| Compound | Symmetry | Functional | Volume of the unit cell (Z = 1) [Å³] |
|---|---|---|---|
| Ag₂Mg₆Sr | P4/mmm | r²SCAN | 215.0 |